## BiGaTiS$_{5}$ in P2$_{1}$/c
r²SCAN+rVV10 results
magnetization M: 0.0 μ_B/atom

## CoGa$_{2}$Se$_{4}$ in I$\bar{4}$, temperature: 600 K
DFT (r2SCAN) results
median MFP of heat-carrying phonons: 53 nm
median speed of heat-carrying phonons: 2.1 km s⁻¹
median phonon scattering time for heat-carrying modes: 24 ps